Ca2NiCuP2 (space group P-6m2); r²SCAN; imaginary part of the interband dielectric function at 0.5 eV: 12; imaginary part of the interband dielectric function at 0.75 eV: 21; imaginary part of the interband dielectric function at 1 eV: 10; imaginary part of the interband dielectric function at 1.25 eV: 8.1; imaginary part of the interband dielectric function at 1.5 eV: 6.5; imaginary part of the interband dielectric function at 2 eV: 8.5
trigonal Al₅Pt₂Rh (space group P3m1); r²SCAN; enthalpy of formation: -0.5 eV per atom
tetragonal RuScTa (space group I4/mmm); r²SCAN; cell volume per atom: 19 Å^3/atom
rhombohedral Al₃Ga₄P₃Sb₄ (space group R3m); GGA-PBEsol; elastic stiffness coefficient c44: 30.95 GPa; polycrystalline Poisson's ratio ν (Hill average): 0.269; Vickers hardness HV from an empirical formula: 5.089 GPa; polycrystalline longitudinal sound velocity: 4.893 km s⁻¹; polycrystalline shear wave velocity: 2.749 km s⁻¹; Debye temperature derived from elastic moduli: 311.5 K
KNbO3 (space group Amm2), Cd substituting for K, 1 in 6; r²SCAN; energy of substitution: 3.3 eV
orthorhombic NbO₆Rb₂Ta (space group Imm2); GGA-PBEsol; Debye temperature derived from elastic moduli: 406.8 K
TaNbMn2 (space group P4/mmm); r²SCAN; maximum phonon energy: 38 meV
trigonal AgAl₄Zn₇ (space group P3̄m1); r²SCAN; C11: 121 GPa; C12: 63.9 GPa; C13: 77.0 GPa; C33: 145 GPa; C44: 53.2 GPa; C14: 4.6 GPa
orthorhombic Mo₉NbW₂ (space group Immm), -1.5% biaxial strain in the (010) plane; r²SCAN; cell volume per atom: 16 Å^3/atom
Sr6MgHf(BO3)6 (space group R-3); HSE; calculated minimum direct energy gap: 6.76 eV
AlZr on amorphous HfO2; r²SCAN with HSE06 band edges (remark: a learned potential made the glass; doubtful); EF − Ev at the interface: 4.405 eV
tetragonal AgAu₃Mg₂ (space group P4/mmm); r²SCAN; cell volume per atom: 17 Å^3/atom
K3TaI2Cl6 (space group C2/m); r²SCAN+rVV10; K 3p electron count per atom (filled states): 6.0; potassium 3p band centre (filled states only, valence band top at zero): -12.86 eV; Ta 5d electron count per atom (filled states): 3.2; I 5p electron count per atom (filled states): 5.8; iodine 5p band centre (filled states only, valence band top at zero): -0.52 eV; Cl 3p electron count per atom (filled states): 5.4
Zn2SiO4-III (space group Pnma), Al on Zn's site, in the growth that favours it most; r²SCAN with HSE06 band edges (remark: further charges may be stable); formation energy with the Fermi level at midgap: -0.43 eV
tetragonal CCoNi₂Sc (space group P4/mmm); r²SCAN; B0: 193 GPa
trigonal AgCdCl₆Tl (space group P3̄1c); r²SCAN+rVV10; minimum Tl–Cl interatomic distance: 2.61 Å; minimum Cd–Cl interatomic distance: 2.63 Å; minimum Ag–Cl interatomic distance: 2.72 Å